Computed values

rhombohedral AsCd4P2Rb in R-3m, no. 166
functional: BEEF-vdW
unit cell volume (hexagonal axes): 656.9 Å³
number of atoms in the cell: 24

orthorhombic CuPd2Pt in Cmmm, no. 65
functional: r2SCAN
volume of the conventional unit cell: 114.1 Å³
number of formula units Z: 2
volume per atom: 14.26 Å³

tetragonal O4TiW in I-4m2, no. 119
functional: PBEsol
unit cell volume: 129.3 Å³
number of atoms in the cell: 12
volume per atom: 10.78 Å³

tetragonal GeIrPdSi in P4mm, no. 99
functional: LDA
cell volume V (4 atoms): 57.59 Å³

monoclinic GeO8Pb2Si in C2/m, no. 12
functional: PET-MAD-S 1.6 (machine-learned potential)
volume of the conventional unit cell (24 atoms): 268.6 Å³

orthorhombic copper antimony ditelluride in Cmmm, no. 65
functional: WC
cell volume V (8 atoms): 197.8 Å³

C-type lutetium disilicate
functional: r2SCAN
volume of the unit cell: 275.9 Å³
number of atoms in the cell: 22

orthorhombic NNbO3Sr2 in Cmc2_1, no. 36
functional: r2SCAN
volume of the unit cell (Z = 4): 415.8 Å³

LaIrAsO in P4/nmm
functional: r2SCAN
unit-cell volume (8 atoms): 145.2 Å³
volume per atom: 18.15 Å³

tetragonal N3Y2Zr in I4/mmm, no. 139
functional: r2SCAN
unit cell volume (Z = 2): 164.0 Å³

tetragonal AlCu2W in P4mm, no. 99
functional: rSCAN
conventional cell volume: 53.11 Å³
number of atoms in the cell: 4

tetragonal GeSi5 in I-4m2, no. 119
functional: PET-MAD-S 1.6 (machine-learned potential)
unit-cell volume: 246.7 Å³
number of formula units Z: 2

hexagonal InPd5 in P-62m, no. 189
functional: r2SCAN
cell volume: 93.72 Å³
number of formula units Z: 1

trigonal HfNi2P2 in P-3m1, no. 164
functional: r2SCAN
volume of the conventional unit cell: 70.19 Å³
number of atoms in the cell: 5

Sn3WO6 in P21/m
functional: HSE06
unit cell volume (20 atoms): 363.4 Å³

orthorhombic BiCu2LaO2Te2 in Cmm2, no. 35
functional: SevenNet-0 (machine-learned potential)
unit cell volume: 985.8 Å³
number of atoms in the cell: 48